DFT results

CuCo11Fe4 (No. 215) | DFT (r2SCAN) | cell volume V (16 atoms): 179.7 Å³
PtLuC2 (No. 129) | r2SCAN+rVV10 | conventional cell volume: 102.1 Å³ | number of atoms in the cell: 8
NiFe2Si (No. 44) | hybrid DFT (HSE06) | conventional cell volume: 90.77 Å³ | number of atoms in the cell: 8 | volume per atom: 11.35 Å³
NbN (niobium(III) nitride) (No. 189) | DFT (PBEsol) | conventional cell volume: 67.50 Å³ | number of formula units Z: 3
LaAsTe (No. 62) | DFT (r2SCAN) | unit cell volume: 347.0 Å³ | number of atoms in the cell: 12
AlInO3 (No. 155) | SevenNet-0 (machine-learned potential) | unit cell volume (hexagonal axes): 327.4 Å³ | number of atoms in the cell: 30
CaSiAs2 (No. 122) | PET-OMat-S (machine-learned potential) | unit cell volume (Z = 4): 394.5 Å³
hexagonal Na3Sb (P63/mmc) | rVV10 | cell volume (Z = 2): 235.7 Å³ | volume per atom: 29.46 Å³
LuSiGeTaO8 (I-4m2) | SevenNet-0 (machine-learned potential) | cell volume V (24 atoms): 275.9 Å³ | volume per atom: 11.50 Å³
AlW (No. 123) | DFT (r2SCAN) | conventional cell volume: 30.59 Å³ | number of formula units Z: 1
TlAgS2 (No. 166) | DFT (r2SCAN) | cell volume V (hexagonal axes): 247.9 Å³ | number of formula units Z: 3
Nb3Ta2Te4 (No. 12) | DFT (r2SCAN) | unit cell volume (18 atoms): 430.2 Å³
RbAsS2 (No. 9) | SCAN+rVV10 | cell volume V: 492.2 Å³ | number of formula units Z: 4 | volume per atom: 30.76 Å³
ordered Mg0.5Zn0.5MoO4 (No. 3) | DFT (PBEsol) | cell volume V (12 atoms): 130.2 Å³
TcAcSi (No. 129) | DFT (r2SCAN) | volume of the conventional unit cell (6 atoms): 142.4 Å³
RbIO3 (rubidium iodate) (No. 31) | DFT (PBEsol) | volume of the unit cell: 179.6 Å³ | number of atoms in the cell: 10
AuCoSn8 (C222) | DFT (PBEsol) | cell volume: 461.7 Å³ | number of atoms in the cell: 20 | volume per atom: 23.08 Å³
InCl2Br (No. 8) | r2SCAN+D3(BJ) | unit cell volume: 455.7 Å³ | number of formula units Z: 4
Ti2CoY2N5 (No. 12) | DFT (r2SCAN) | cell volume V (Z = 4): 462.8 Å³
In2SbBi (No. 122) | DFT-LDA | unit cell volume (16 atoms): 561.9 Å³ | volume per atom: 35.12 Å³
Ti4InN3 (No. 194) | DFT (r2SCAN) | unit cell volume (Z = 2): 188.8 Å³
VMnSiO4 (No. 62) | r2SCAN+U | conventional cell volume: 316.7 Å³ | number of formula units Z: 4
ordered BeZn2STe0.5Se1.5 (No. 5) | PET-MAD-S 1.6 (machine-learned potential) | conventional cell volume: 493.5 Å³ | number of atoms in the cell: 24 | volume per atom: 20.56 Å³
Au2SiTe3 (No. 36) | rVV10 | unit cell volume (Z = 4): 739.6 Å³